First-principles data

compound	method	energy of formation [eV per atom]	experimental value
chalcopyrite silver gallium selenide	DFT (LDA)	-0.40	formation enthalpy = -239.4 kJ/mol (298 K, EMF)